DFT results

formula	symmetry	method	unit-cell volume [Å³]	number of formula units Z
rock-salt tantalum carbide	Fm-3m	MS-B86bl	88.62	4